Calculations on Al₅P₃N₂ in R3m with PBE yield a unit cell volume (hexagonal axes, 30 atoms) of 493.8 Å³ and a volume per atom of 16.46 Å³.
With PET-OMat-S (machine-learned potential), we obtain for Mn6GaCuN2 in Fm-3m a conventional cell volume of 433.3 Å³, a number of formula units Z of 4 and a volume per atom of 10.83 Å³.